compound; symmetry; method; result
Hf2SnSe4Te2; P3m1; optB88-vdW; density of states within about 0.4 eV of the Fermi level 0.202 states/eV per atom
BiInSe₂; #12; r²SCAN+rVV10; "colour CIELAB (L*) 68; colour CIELAB (a*) 0.00; colour CIELAB (b*) -4; colour CIELAB (C*) 4"
Na3Pb2US6; C2/m; DFT-r2SCAN; "electrons per atom (filled shells, S 3p) 4.7; band centre from the valence band top (filled shells, S 3p) -1.87 eV"
NiSb₃; #204; DFT-r2SCAN; energy of formation -0.13 eV per atom